DFT results

crystal	symmetry	functional	remark	result
ZrO2/crystalline MoNb interface, with 7 O/nm² at the interface	-	r2SCAN with HSE06 band edges	a learned potential made the glass; doubtful	Schottky barrier height for holes 3.594 eV
NiFe2Cr	#119	r²SCAN	-	Cr 3d orbital occupancy per atom 5.1; occupied Cr 3d band centre relative to E_F -2.81 eV; Fe 3d orbital occupancy per atom 6.7; occupied Fe 3d band centre relative to E_F -3.19 eV; Ni 3d orbital occupancy per atom 8.8; occupied Ni 3d band centre relative to E_F -2.46 eV